P-type transport in bismuth indium oxide (BiInO4) (P2/c) was studied in r²SCAN + spin-orbit coupling (remark: The undoped crystal's own electrons and holes change the coefficient by 10 μV/K or more up to 10¹⁹ per cm³ at 300 K, up to 10²⁰ at 600 K and up to 10²¹ at 900 K, and the second set's often at heavier doping and lower temperature too. Those values, of which some even have their sign reversed, hang on the gap, and on giving electrons and holes the same relaxation time. r2SCAN usually makes a gap too narrow. HSE06 gives these bands a gap of 1.16 eV), where its Seebeck coefficient (1e+18 cm⁻³ doping, 600 K) equals -168 μV/K, its Seebeck coefficient (1e+19 cm⁻³ doping, 600 K) equals -152 μV/K, its Seebeck coefficient (1e+20 cm⁻³ doping, 600 K) equals 308 μV/K and its Seebeck coefficient (1e+21 cm⁻³ doping, 600 K) equals 259 μV/K.

Within r²SCAN with HSE06 band edges, H in an interstitial position in cuprite dicopper oxide (growth conditions most conducive to defect formation) is found to have a defect formation energy at mid-gap of 1.72 eV.

cesium plutonium sulfide (Cs4PuS4) (I-42m) was studied in r²SCAN+rVV10 shifted to the HSE06 gap, where its static index of refraction (electronic only) equals 1.97, its electronic contribution to the dielectric constant equals 3.89, its n(589 nm) equals 2.18, its birefringence in the long-wavelength limit equals 0.023, its refractive-index anisotropy at 589 nm equals 0.056 and its threshold energy for direct absorption of 1 per micrometer equals 2.38 eV.

Within r²SCAN+rVV10, a-Te0.4Si0.37Se0.23 (remark: a learned potential made the glass) is found to have an isochoric specific heat capacity from harmonic phonons at 500 K of 0.301 kJ/(kg K) and an isochoric specific heat capacity from harmonic phonons at 600 K of 0.305 kJ/(kg K).

PF5 (pentafluorophosphorane) (P63/mmc) (at 1 GPa) was studied in r²SCAN+D3(BJ), where its minimum optical phonon frequency ω_min at the Γ point (imaginary modes negative) equals 47.60 1/cm.

Within r²SCAN+rVV10 and r²SCAN, Al2SbAs (P-4m2) is found to have a largest longitudinal piezoelectric stress constant of 0.10 C m⁻², a piezoelectric coefficient d_33 maximized over crystal orientation of 1.0 pC/N, a largest shear piezoelectric strain coefficient of 1.8 pC/N, an unsigned hydrostatic piezo coefficient d_h of 0.0 pC/N, a piezoelectric voltage constant g_33 maximized over crystal orientation of 10.3 mV m/N and a maximum thickness-mode electromechanical coupling coefficient k_t² of 0.1 %.

FePd2Pt8 intermetallic (C2/m) was studied in r2SCAN, where its abs(m_spin) on Fe (SOC) equals 3.53 μ_B, its abs(m_spin) on Pd (SOC) equals 0.18 μ_B, its abs(m_spin) on Pt (SOC) equals 0.26 μ_B and its net μ_spin (SOC) equals 5.76 μB per formula unit.

GeSi2As4 (I-42m) was studied in r2SCAN, where its ab-plane hole mass equals 0.23 m_e and its hole effective mass along the c axis equals 0.34 m_e.